First-principles data

DFT (r2SCAN) run on Cs2NiAs2 in I4/mmm (remark: the magnetic order is undecided) finished: magnetic moment = 0.00 μB per atom
DFT-PBE run on Sc₂NbSb₃ in R3̄m finished: magnetic moment = 0.00 μB per atom
DFT (r2SCAN) run on WOsAl in P4/nmm finished: magnetic moment = 0.00 μB per atom
DFT-PBE run on Ti₄ON₃ in Pm3̄m finished: magnetic moment = 0.00 μB per atom
DFT-PBE run on Mg2NiSi in P63/mmc finished: magnetic moment = 0.00 μB per atom
r2SCANh run on Mg₂SbN₃ in P4₂/mnm finished: magnetic moment = 0.00 μB per atom
DFT (r2SCAN) run on scandium orthoarsenate (ScAsO₄) in Cmcm finished: magnetic moment = 0.00 μB per atom
r2SCAN+rVV10 run on ordered AuBr₀.₅Cl₀.₅ in Pmma finished: magnetic moment = 0.00 μB per atom
DFT (r2SCAN) run on MgMoZn₈ in P3̄m1 finished: magnetic moment = 0.00 μB per atom
DFT (r2SCAN) run on SrZnGa in P6̄m2 finished: magnetic moment = 0.00 μB per atom
r2SCAN+rVV10 run on RaCuSF in P4/nmm finished: magnetic moment = 0.00 μB per atom
r2SCAN+rVV10 run on ZnCl2 in R-3m finished: magnetic moment = 0.00 μB per atom